First-principles data

| compound | symmetry | method | volume of the conventional unit cell [Å³] | number of formula units Z |
|---|---|---|---|---|
| GaInBSb3 | Cc, no. 9 | HSE06 hybrid DFT | 630.3 | 4 |